compound	space group	functional	result
δ-WN	P-6m2	r²SCAN	unit-cell volume (2 atoms) 20.36 Å³
Zn₇MoGe₈As₁₂P₄	P1, no. 1	r²SCAN	unit-cell volume 702.7 Å³; number of atoms in the cell 32; volume per atom 21.96 Å³
NbTaAg₂O₆	Fm3̄m, no. 225	SevenNet-l3i5 (machine-learned potential)	unit-cell volume (40 atoms) 516.0 Å³; volume per atom 12.90 Å³
Ca2AuO2Cl	R-3m	SevenNet-0 (machine-learned potential)	unit-cell volume (hexagonal axes) 352.6 Å³; number of atoms in the cell 18
LiK₈Te	P4/nmm, no. 129	r²SCAN	unit-cell volume (Z = 2) 1247 Å³
NbTiHfN₃	Imm2, no. 44	GGA-PBEsol	unit-cell volume (12 atoms) 125.6 Å³
Ba2Cu2NiF12	P-1	r²SCAN+U	unit-cell volume (Z = 1) 223.6 Å³
AlCsS₂	C2/c, no. 15	MACE-MPA-0 (machine-learned potential)	unit-cell volume 517.2 Å³; number of formula units Z 4
Al₂CuTi₂	R3m, no. 160	GGA-PBEsol	unit-cell volume (hexagonal axes, 15 atoms) 232.1 Å³; volume per atom 15.48 Å³
Bi₃Sb₃Se₂STe₆	Cm, no. 8	PBE+D3(BJ)	unit-cell volume (30 atoms) 907.5 Å³
NbHfN₂	P4/mmm, no. 123	RPBE	unit-cell volume (Z = 1) 45.99 Å³; volume per atom 11.50 Å³
Al₂Ni	Fm3̄m, no. 225	HSE12+SOC	unit-cell volume (12 atoms) 178.5 Å³; volume per atom 14.87 Å³